Computed values

Formula	Symmetry	System	Method	Remark	Result	experiment
Pb(BF4)2	C2/m	-	HSE06	-	calculated band gap 7.56 eV	-
LaPtSi	P6_3/mmc, No. 194	-	anisotropic Eliashberg theory in PBEsol	-	superconducting temperature by anisotropic Eliashberg theory 8.9 K	LaPtSi (tI12, I41md): superconducting temperature = 3.48 K
LiTaWO6	R3, No. 146	-	r2SCAN	-	energy of formation -2.66 eV/atom	-
CoSbSe2S	Pnma	-	r2SCAN+rVV10	-	density 5.99 g/cm³; energy above competing phases 54 meV/atom; cohesive energy 3.59 eV/atom	-
ScRhPdSn	F-43m, No. 216	-	r2SCAN	-	volume 16.9 Å³/atom	-
ZrO(SO4)	I-4m2, No. 119	-	an optimally tuned hybrid (PBE-based)	-	tuned share of exact exchange at short range 24.8 %; spread of the Wannier function that it's tuned on 1.29 Å²	-
romarchite (SnO)	-	-	HSE06	-	calculated least direct gap 2.64 eV	smallest direct gap = 2.27 eV
LaCeSi4	P6/mmm, No. 191	-	PBEsol	-	phonon-limited resistivity at 300 K 28.3 μΩ cm	-
rock salt YTe	Fm-3m, No. 225	-	r2SCAN+rVV10	-	net moment 0.00 μB/atom	-
Mg3Al6Pb2C5	P-3m1	-	r2SCAN+rVV10, from the Fermi surface	-	mean plasma frequency 5.08 eV	-
TlCuSe	Cmcm, No. 63	-	r2SCAN+rVV10	-	energy of formation -0.20 eV/atom	TlCuSe (P4/nmm): formation enthalpy = -81.37 kJ/mol (298 K, EMF)
calcite CaCO3	-	+1.5% uniaxial strain along [0001]	PBEsol	-	lowest optical phonon at the zone centre (negative if imaginary) 99.38 cm⁻¹; mean lattice thermal conductivity at 300 K 2.995 W/(m K); lattice thermal conductivity across the c axis at 300 K 2.970 W/(m K); lattice thermal conductivity along the c axis at 300 K 3.046 W/(m K); mean lattice thermal conductivity at 300 K with a single isotope of each element 3.005 W/(m K)	unstrained CaCO3 (calcite, R-3c): thermal conductivity = 3.4 W/(m K) (295 K), thermal conductivity = 4.5 W/(m K) (in the basal plane, 300 K), thermal conductivity = 5.39 W/(m K) (single crystal, along c, 273 K)
LaRh2Si	Cmcm, No. 63	-	r2SCAN	-	energy of formation -1.07 eV/atom	-
AlMoReO8	P2_1/m, No. 11	-	NEVPT2	-	energy of Cr³⁺'s ⁴T2 band 1.97 eV; energy of Cr³⁺'s ⁴T1(F) band 2.97 eV	-
ordered Ge2.5Si0.5C	P3m1, No. 156	-	r2SCAN	-	density of states within about 0.4 eV of the Fermi level 0.104 states/eV per atom	-
rock salt YS	Fm-3m, No. 225	at 1 GPa	PET-OMAD-S (machine-learned potential)	without LO-TO splitting	top optical phonon 300 cm-1	-
TiSiO4	I-4m2, No. 119	-	MACE-MPA-0 (machine-learned potential)	-	lowest optical phonon at the zone centre (negative if imaginary) -58.01 cm⁻¹	-
WMo4N3	P-6m2	-	r2SCAN	-	density 10.98 g/cm³; cohesive energy 5.98 eV/atom; states at Fermi level 0.588 per eV per atom	-
CdSnP2 chalcopyrite	-	-	r2SCAN	-	density 4.77 g/cm³; energy above competing phases -27 meV/atom; cohesive energy 2.95 eV/atom	density = 4.85 g/cm³ (chalcopyrite, 298 K, X-ray)
Y3Os8B6	Fmmm, No. 69	-	r2SCAN+rVV10	-	energy of formation -0.40 eV/atom	-
K4Au6S5	P-62c, No. 190	-	PBEsol	-	net moment 0.00 μB/atom	-
TiCu	Pnma, No. 62	-	PBEsol	-	elastic Debye temperature 368.4 K	Cu0.5Ti0.5 (alloy, amorphous): Debye temperature = 326 K (calorimetric, melt-spun ribbon, from low-temperature T^3 term, pulse calorimetry)
WO3	P2_1/c, No. 14	-	GW (G₀W₀@r2SCAN)	-	calculated band gap 3.29 eV	WO3 (monoclinic, P21/c): band gap = 2.8 eV
SbSI	Pnma, No. 62	-	HSE06+D3	-	net moment 0.00 μB/atom	-